DFT results

KScPuBr6 (P-31c) / r²SCAN+rVV10 / energy above hull (E_hull): 25 meV atom⁻¹ / E_coh: 3.88 eV atom⁻¹ / density: 4.30 g/cm³ / SOC-corrected formation energy: -1.879 eV atom⁻¹
Ba5Cr3O12F (P63) / r²SCAN+U / energy above hull (E_hull): 0.0 meV atom⁻¹ / density: 4.75 g/cm³
Mg3V5O4(BO3)4 (P1) / r²SCAN+U / energy above hull (E_hull): 7 meV atom⁻¹ / density: 3.85 g/cm³
C10H12INO6S (P1) / r²SCAN+rVV10 / energy above hull (E_hull): 380 meV atom⁻¹ / E_coh: 4.51 eV atom⁻¹ / density: 2.17 g/cm³ / SOC-corrected formation energy: -0.262 eV atom⁻¹
NaSrInF6 (P-31c) / r²SCAN / energy above hull (E_hull): 32 meV atom⁻¹ / E_coh: 4.50 eV atom⁻¹ / density: 3.94 g/cm³
Mg2CoNb2O8 (C2/c) / r²SCAN+U / energy above hull (E_hull): 15 meV atom⁻¹ / density: 4.86 g/cm³
Na2Cu4S3 (C2/m) / r²SCAN / energy above hull (E_hull): 19 meV atom⁻¹ / E_coh: 3.58 eV atom⁻¹ / density: 4.48 g/cm³; vs measured: density = 4.45 g/cm³ (Ag4K2S3 type, single crystal, directly measured density)
Tl2CuPa2S6 (C2/m) / r²SCAN+rVV10 / energy above hull (E_hull): 88 meV atom⁻¹ / E_coh: 4.92 eV atom⁻¹ / density: 6.11 g/cm³ / SOC-corrected formation energy: -1.177 eV atom⁻¹
RbPb2YCl8 (P2/m) / r²SCAN+rVV10 / energy above hull (E_hull): 81 meV atom⁻¹ / E_coh: 3.79 eV atom⁻¹ / density: 3.79 g/cm³ / SOC-corrected formation energy: -1.913 eV atom⁻¹
Tl2GaVCl6 (P-1) / r²SCAN+U+rVV10 / energy above hull (E_hull): 128 meV atom⁻¹ / density: 4.64 g/cm³ / SOC-corrected formation energy: -1.175 eV atom⁻¹
Ca3Mn(SO4)2(OH)6·3H2O (P63/mmc) / r²SCAN+U / energy above hull (E_hull): 0.0 meV atom⁻¹ / density: 2.58 g/cm³; vs measured: Ca3Mn(SO4)2(OH)6(H2O)3 (despujolsite, P-62c): density = 2.46 g/cm³
KMnInBr4 (P21/m) / r²SCAN+U+rVV10 / energy above hull (E_hull): 62 meV atom⁻¹ / density: 3.80 g/cm³
MgZnSe2 (P-4m2) / r²SCAN+rVV10 / energy above hull (E_hull): 30 meV atom⁻¹ / E_coh: 3.35 eV atom⁻¹ / density: 4.25 g/cm³
Co(OH)Cl (P63mc) / r²SCAN+U+rVV10 / energy above hull (E_hull): 29 meV atom⁻¹ / density: 3.74 g/cm³
KTl3Br4 (Cmmm) / r²SCAN+rVV10 / energy above hull (E_hull): 26 meV atom⁻¹ / E_coh: 2.92 eV atom⁻¹ / density: 5.64 g/cm³ / SOC-corrected formation energy: -1.120 eV atom⁻¹
Si2BP (I-42d) / r²SCAN / energy above hull (E_hull): 38 meV atom⁻¹ / E_coh: 4.93 eV atom⁻¹ / density: 2.67 g/cm³